Calculated properties

compound, symmetry, system, functional, remark, result
monoclinic ZrO2, P21/c, defect pair of aluminum substituting for zirconium and fluorine substituting for oxygen, r²SCAN, -, pairing energy (positive = bound) for (Al_Zr–F_O) (q = +1) from Al_Zr (q = 0) + F_O (q = +1) 0.24 eV; pairing energy (positive = bound) for (Al_Zr–F_O) (q = 0) from Al_Zr (q = -1) + F_O (q = +1) 0.58 eV
monoclinic SnV2Cl6, C2/m, -, r2SCAN+U+rVV10, -, VBM-referenced center of mass of the occupied Cl 3p partial DOS -3.96 eV
monoclinic NaAgCdSe2, P2/m, -, r²SCAN, -, shear modulus G 15.1 GPa; Young's modulus 39.7 GPa
trigonal MgCd2S3, P3m1, -1% biaxial strain parallel to (0001), PBEsol, -, lowest q = 0 optical phonon frequency ν_opt (minus sign if imaginary) 26.98 cm⁻¹; ⟨ε∞⟩ 5.442; polarization-averaged long-wavelength refractive index 2.333
orthorhombic CsBa2TaO5, Immm, -, HSE06+BSE, -, electron–hole binding energy of the lowest direct excitonic state 0.731 eV; lowest optically allowed excitonic transition energy 4.330 eV; refractive index at 589 nm including excitonic effects 2.135
BaFe2As2, I4/mmm, -, r²SCAN, -, net magnetization 0.00 Bohr magnetons per atom
a-GeAsSbSe (atomic ratio Ge:As:Sb:Se = 28:26:15:31), -, -, r2SCAN+rVV10, a learned potential made the glass; this method failed its lab check; its conductivities tend to be low, Allen–Feldman thermal conductivity κAF at 300 K 0.178 W/(m K); thermal diffusivity α at 300 K 0.123 mm²/s
Mg3Ni2O6, I4/mmm, -, HSE06, -, net magnetization 0.18 Bohr magnetons per atom